| Compound | Symmetry | System | Method | Result |
|---|---|---|---|---|
| lanthanum oxyorthosilicate | C2/c, no. 15 | biaxial ε_∥ = -1.5%, (001) plane | AM05 | electron band mass 0.84 m_0 |
| HgSrO2 | R-3m, no. 166 | - | DFT-HSE06 | calculated energy gap 4.01 eV |